* Cu2ZnMn3O8 in P4332: r2SCAN+U (remark: without scattering by spins) a-axis lattice thermal conductivity κ_lat at 300 K (r2SCAN+U, phonon BTE) 5.45 W/(m K), lattice contribution to the thermal conductivity along b at 300 K (Peierls–Boltzmann equation, r2SCAN with a Hubbard U correction) 5.45 W/(m K), κ_ph ∥ c (300 K, BTE, r2SCAN with Hubbard U) 5.45 W/(m K), r2SCAN+U Boltzmann-transport lattice thermal conductivity κ_l along the highest-κ direction at 300 K 5.45 W/(m K), average κ_L at 300 K without isotope scattering (r2SCAN+U, phonon BTE) 5.48 W/(m K)